Calculated properties

Compound  Space group  Method  Remark  Result
Ba2MnV2O7  P-421m, tetragonal  r²SCAN  the magnetic order is undecided  magnetic moment 0.00 μB/formula unit
Mg2Cu3Zn  R-3m, rhombohedral  r2SCAN+rVV10  -  net moment 0.00 μB/formula unit
K2HgF5  C2/c, monoclinic  r²SCAN  -  total spin moment 0.00 μB per formula unit
CuZnP  F-43m  r²SCAN  -  net magnetic moment 0.00 μB per formula unit
AgMn2AlTe4  C2, monoclinic  r2SCAN+rVV10  -  magnetic moment 0.00 μB/formula unit
LaMgNi3Cu  R3m  r²SCAN  -  magnetic moment per formula unit 0.00 μB
WCo4Ir4  Cm, monoclinic  HSE  another spin order may be lower  total magnetic moment per formula unit 8.39 μB
PtPO2F6  Cmmm, orthorhombic  HSE06+D3(BJ)  another spin order may be lower  total magnetic moment 1.0 μB/formula unit
KPt2Si2  P4/nmm, tetragonal  r²SCAN  -  total magnetic moment 0.00 μB/formula unit
Zr3Pt2  P42/mnm  r²SCAN  -  total magnetic moment 0.00 μB/formula unit
Co2Ir  Cmcm, orthorhombic  r2SCAN+rVV10  -  total magnetic moment per formula unit 4.5 μB
Ca2SbH  Cmcm, orthorhombic  HSE  -  magnetic moment per formula unit 0.00 μB